Task: estimate the r2SCAN+rVV10 result for Tb7NiI12 [R-3].
Answer: average atomic basin volume of terbium from Bader analysis 19.0 Å^3, average atomic basin volume of nickel from Bader analysis 30.7 Å^3 and average atomic basin volume of iodine from Bader analysis 45.9 Å^3

Q: What does r2SCAN+rVV10 give for the palladium iridium selenide PdIr3Se8 [C2/m]?
A: The average atomic basin volume of palladium from Bader analysis is 15.8 Å^3, the average atomic basin volume of iridium from Bader analysis is 17.3 Å^3 and the average atomic basin volume of selenium from Bader analysis is 21.4 Å^3.